Simulation summary

Formula & Symmetry & System & Theory & Remark & Result \\
\hline
Zr$_3$CoIr & C2/m, No. 12 & - & r2SCAN+SOC & - & orbital moment μ$_L$ of Ir for b-axis magnetisation 0.003 μ_B \\
AuI & Cmme, No. 67 & - & r2SCAN+rVV10 & - & m$_h$* (DOS) 0.46 mₑ; 300 K effective density of valence-band states N$_V$ 7.8e+18 cm^-3; VB1–VB2 splitting 0.67 eV \\
PrCo2B2C & No. 139 & (101) surface plane, top layer half a plane of Pr, then Co & DFT-r2SCAN & 4f moments left out & atom-projected moment m of the Co atoms closest to the surface 1.44 μ_B \\
NaFeCl4 & P212121 & - & r2SCAN+U+rVV10 & - & E$_{hull}$ 12 meV atom⁻¹; mass density 2.44 g/cc \\